DFT results

Compound, Symmetry, Theory, Result
Sr3PdAl3Si2, P-62m, DFT-r2SCAN, worst-axis ρ0λ 64.2 ×10⁻¹⁶ Ω m²
Ba4TeAt4, C2/m, r²SCAN+rVV10, worst-axis ρ0λ 104 ×10⁻¹⁶ Ω m²
MnNi6Ga5, Cmmm, DFT-r2SCAN, worst-axis ρ0λ 15.1 ×10⁻¹⁶ Ω m²
In7Ga2Bi2, C2/m, DFT-r2SCAN, worst-axis ρ0λ 15.5 ×10⁻¹⁶ Ω m²
CoRh2Ir8, C2/m, DFT-r2SCAN, worst-axis ρ0λ 11.7 ×10⁻¹⁶ Ω m²
SrRuRhGe2, I-4m2, DFT-r2SCAN, worst-axis ρ0λ 23.1 ×10⁻¹⁶ Ω m²
Zr6Ti12O, R-3m, DFT-r2SCAN, worst-axis ρ0λ 22.4 ×10⁻¹⁶ Ω m²
Ca2Au3Sb, Fmmm, DFT-r2SCAN, worst-axis ρ0λ 163 ×10⁻¹⁶ Ω m²
YMgPt4Al2, R-3m, DFT-r2SCAN, worst-axis ρ0λ 26.6 ×10⁻¹⁶ Ω m²
Ca2NiPt2, Immm, DFT-r2SCAN, worst-axis ρ0λ 38.2 ×10⁻¹⁶ Ω m²
Ta6NiSn2, P-62m, DFT-r2SCAN, worst-axis ρ0λ 42.1 ×10⁻¹⁶ Ω m²
La3RhSe2, I4/mmm, r²SCAN+rVV10, worst-axis ρ0λ 29.6 ×10⁻¹⁶ Ω m²
CrRh, C2/m, DFT-r2SCAN, worst-axis ρ0λ 18.2 ×10⁻¹⁶ Ω m²
Na2LiFeN2, Ibam, r²SCAN+rVV10, worst-axis ρ0λ 108 ×10⁻¹⁶ Ω m²
Cr2Pt8P, P4/mmm, DFT-r2SCAN, worst-axis ρ0λ 19.7 ×10⁻¹⁶ Ω m²; charge-current spin polarization Pj 25 %
Sr2Pt3, Immm, DFT-r2SCAN, worst-axis ρ0λ 51.4 ×10⁻¹⁶ Ω m²